First-principles data

Formula	Symmetry	Theory	Intrinsic σ/τ at 300 K [×10¹⁸ per Ω m s]	Intrinsic σ/τ at 600 K [×10¹⁸ per Ω m s]	Intrinsic σ/τ at 900 K [×10¹⁸ per Ω m s]
monoclinic NiP$_2$Se$_6$	C2, no. 5	HSE06 with spin–orbit coupling	5e-05	0.033	0.36